crystal, symmetry, method, total magnetic moment per formula unit [μB]
Na3PbS, R-3m, r²SCAN+rVV10, 0.00
Pt5ZnSi, P4/mmm, r2SCAN, 0.00
Cr2Ru3Rh4, P-1, r2SCAN, 0.00
Mo6Co7, R-3m, v2-sregTM, 3.59